Calculated properties

| Compound | Symmetry | Case | Functional | Result |
|---|---|---|---|---|
| orthorhombic TcCsO₄ | Pnma | - | DFT (r2SCAN) | vibrational entropy at 50 K 45.6 J/(mol K); vibrational entropy at 100 K 91.2 J/(mol K); vibrational entropy at 200 K 152.4 J/(mol K); vibrational entropy at 298 K 195.6 J/(mol K); vibrational entropy at 600 K 283.8 J/(mol K); vibrational entropy at 1000 K 355.8 J/(mol K) |
| tetragonal Pt₃Ni₅ | P4/mmm | - | DFT (r2SCAN) | E_hull 37 meV per atom; atomization energy per atom 5.11 eV per atom; DOS at the Fermi level 1.10 per eV per atom; band-structure Sommerfeld coefficient γ_band 20.64 mJ/(mol K²); ρ 14.59 g/cm3; formation energy per atom including spin-orbit coupling -0.068 eV per atom |
| rhombohedral ZnNiLaGe | R3m | - | PBEsol+DMFT | Sommerfeld coefficient γ 5.620 mJ/(mol K²) |
| orthorhombic In₂CuMg | Cmcm | - | DFT (r2SCAN) | E_hull 20 meV per atom; atomization energy per atom 2.70 eV per atom; DOS at the Fermi level 0.26 per eV per atom; band-structure Sommerfeld coefficient γ_band 2.44 mJ/(mol K²); ρ 6.56 g/cm3 |
| orthorhombic ordered Ni₃Sn₀.₅Ge₀.₅Se₄ | Imm2 | - | PBEsol+DMFT | Sommerfeld coefficient γ 29.128 mJ/(mol K²) |
| tetragonal PdIr₄La₂As₃ | P4̄m2 | - | DFT (r2SCAN) | E_hull 100 meV per atom; atomization energy per atom 5.68 eV per atom; DOS at the Fermi level 0.33 per eV per atom; band-structure Sommerfeld coefficient γ_band 7.7 mJ/(mol K²); ρ 12.23 g/cm3; formation energy per atom including spin-orbit coupling -0.765 eV per atom |
| monoclinic In₃Ag₈Sr₃ | C2/m | - | DFT (r2SCAN) | E_hull 30 meV per atom; atomization energy per atom 2.82 eV per atom; DOS at the Fermi level 0.42 per eV per atom; band-structure Sommerfeld coefficient γ_band 13.9 mJ/(mol K²); ρ 7.34 g/cm3 |
| tetragonal TiScO | P4/nmm | - | DFT (r2SCAN) | E_hull 29 meV per atom; atomization energy per atom 5.97 eV per atom; DOS at the Fermi level 0.61 per eV per atom; band-structure Sommerfeld coefficient γ_band 4.32 mJ/(mol K²); ρ 4.51 g/cm3 |
| cubic Al₂Ti₆C | Fm3̄m | - | PBEsol+DMFT | Sommerfeld coefficient γ 69.048 mJ/(mol K²) |
| hexagonal Rh₃LuB₂ | P6/mmm | - | DFT (r2SCAN) | E_hull 2 meV per atom; atomization energy per atom 6.27 eV per atom; DOS at the Fermi level 0.35 per eV per atom; band-structure Sommerfeld coefficient γ_band 4.92 mJ/(mol K²); ρ 10.88 g/cm3 |
| FeSe2F2 | Cmmm | - | r2SCAN+rVV10 | E_hull 254 meV per atom; atomization energy per atom 3.64 eV per atom; DOS at the Fermi level 0.46 per eV per atom; band-structure Sommerfeld coefficient γ_band 5.40 mJ/(mol K²); ρ 4.43 g/cm3 |
| La2ZnBi4 | P-4m2 | - | r2SCAN+rVV10 | E_hull 0.0 meV per atom; atomization energy per atom 3.68 eV per atom; DOS at the Fermi level 0.32 per eV per atom; band-structure Sommerfeld coefficient γ_band 5.39 mJ/(mol K²); ρ 9.20 g/cm3; formation energy per atom including spin-orbit coupling -0.773 eV per atom |
| Ta5Rh | P4/mmm | (110) surface, 4.6 Å film | PBEsol+DMFT | Sommerfeld coefficient γ 26.172 mJ/(mol K²) |
| sarcopside-type Ni₃P₂O₈ | P2₁/c | - | r2SCAN+U | vibrational entropy at 50 K 8 J/(mol K); vibrational entropy at 100 K 40 J/(mol K); vibrational entropy at 200 K 125 J/(mol K); vibrational entropy at 298 K 202 J/(mol K); vibrational entropy at 600 K 378 J/(mol K); vibrational entropy at 1000 K 530 J/(mol K) |
| tetragonal Al₄NiSc₂Ge₂(0 0 1) | I4/mmm | 9.3 Å slab | PBEsol+DMFT | Sommerfeld coefficient γ 12.627 mJ/(mol K²) |
| rhombohedral ScYSb₂ | R3̄m | - | DFT (r2SCAN) | entropy at 298.15 K 150.32 J/(mol K) |